SrLaNb2O6 (I-42m); r2SCAN; cell volume V 263.2 Å³; number of atoms in the cell 20
LaCu2InGe (P4/nmm); r2SCAN; cell volume V 195.7 Å³; number of formula units Z 2
ZnIn2SiO6 (R-3); SCAN+rVV10; cell volume V (hexagonal axes, Z = 3) 308.3 Å³
SrCdAsI (R-3m); PET-OMat-S+D3(BJ) (machine-learned potential); cell volume V (hexagonal axes) 765.9 Å³; number of formula units Z 6
MgCd4SeTe4 (Imm2); PET-OMat-S (machine-learned potential); cell volume V 692.5 Å³; number of atoms in the cell 20
Ca3Au4Ga4 (Immm); r2SCAN; cell volume V (22 atoms) 454.1 Å³
ilmenite-type lithium niobate; optB86b-vdW; cell volume V (hexagonal axes, 30 atoms) 334.2 Å³
ZrTiO4 (C2/c); r2SCAN+rVV10; cell volume V (24 atoms) 253.2 Å³